CuNiO2 (space group I4122); RPA@r2SCAN; energy of mixing from CuO and NiO in the P42/mmc structure 9.065 meV/atom